| formula | symmetry | method | result |
|---|---|---|---|
| Ag2PbSnS4 | C2/m | PET-MAD-S 1.6 (machine-learned potential) | unit-cell volume (Z = 2) 340.4 Å³; volume per atom 21.27 Å³ |
| Ba<sub>2</sub>P<sub>2</sub>O<sub>7</sub> | C2/c | DFT-r2SCAN | unit cell volume 674.5 Å³; number of formula units Z 4 |
| InGaP<sub>2</sub> | P3m1 | GFN1-xTB (tight binding) | unit cell volume 96.47 Å³; number of formula units Z 1 |
| Mg<sub>4</sub>(CN<sub>2</sub>)<sub>3</sub>(N<sub>3</sub>)<sub>2</sub> | R-3m | DFT-r2SCAN | cell volume (hexagonal axes) 671.5 Å³; number of formula units Z 3 |
| Cu<sub>3</sub>NiAl<sub>4</sub> | R3 | PET-OMat-S (machine-learned potential) | volume of the unit cell (hexagonal axes, 24 atoms) 317.1 Å³; volume per atom 13.21 Å³ |
| VPd<sub>2</sub>Ag | P4/mmm | DFT-HSE06 | cell volume (Z = 1) 59.95 Å³; volume per atom 14.99 Å³ |
| InAl2P3 | Imm2 | PET-OMAD-S (machine-learned potential) | volume of the unit cell 263.3 Å³; number of formula units Z 2 |
| Ba2Pd4As3Sb | P-4m2 | DFT-PBEsol | cell volume V (10 atoms) 211.9 Å³ |
| Ta2CoRu5 | I4/mmm | DFT (LDA) | unit cell volume (Z = 2) 219.0 Å³ |
| Ti6Al2CO | Fm-3m | DFT-r2SCAN | volume of the conventional unit cell (Z = 4) 566.0 Å³ |
| Ta<sub>2</sub>WMo<sub>2</sub> | Fmmm | PET-OMat-S (machine-learned potential) | unit cell volume 335.6 Å³; number of atoms in the cell 20 |
| LaNF | C2/m | r2SCAN+rVV10 | volume of the conventional unit cell 180.7 Å³; number of formula units Z 4 |
| Mn<sub>3</sub>Si | Fm-3m | BEEF-vdW | conventional cell volume (Z = 4) 181.4 Å³ |
| Tl<sub>2</sub>PdHgBr<sub>6</sub> | C2/m | DFT-r2SCAN | volume of the conventional unit cell 665.4 Å³; number of formula units Z 2 |
| chalcopyrite AgGaSe<sub>2</sub> | - | CHGNet 0.3.0 (machine-learned potential) | unit cell volume 413.5 Å³; number of formula units Z 4 |
| La<sub>5</sub>As<sub>4</sub>Br | I4/m | r2SCAN+rVV10 | unit cell volume (20 atoms) 584.0 Å³ |